First-principles data

With r2SCAN meta-GGA, we obtain for LiZr2TaC2S2 [P63mc] (NM calculation) a ρ_calc of 6.62 g cm⁻³, a cohesive energy (E_coh) of 6.55 eV/atom and a D(EF) of 0.111 per eV per atom.
With DFT-LDA, we obtain for MgPb2Sn3Te6 [C2/m] a hole effective mass (harmonic mean over directions) of 0.151 m₀.
With r²SCAN+rVV10, we obtain for SiGeAlOx glass (Si:Ge:Al = 54:27:19) (remark: a learned potential made the glass; the cells have voids) a κ_min (Cahill-Pohl, 300 K) of 0.92 W/m-K, a high-temperature amorphous limit of thermal conductivity (Cahill–Pohl) of 1.0 W/m-K, a vL of 5.16 km/s and a shear wave velocity of 3.01 km/s.
Calculations on Hf2Fe2Al [Immm] with r2SCAN meta-GGA yield a hafnium electric field gradient (Vzz) of -11.8 ×10²¹ V/m², an asymmetry parameter of the electric field gradient at Hf of 0.25, an absolute value of the nuclear quadrupole coupling constant of hafnium of 964 MHz, a highest Hf NQR frequency of 205 MHz, an iron electric field gradient (Vzz) of -3.46 ×10²¹ V/m² and an asymmetry parameter of the electric field gradient at Fe of 0.20.